First-principles data

BiMg2SbO6 in R3, gap: HSE06 | r²SCAN with the gap of HSE06, with independent particles | largest principal refractive index in the long-wavelength limit: 2.06 | effective single-oscillator energy: 8.4 eV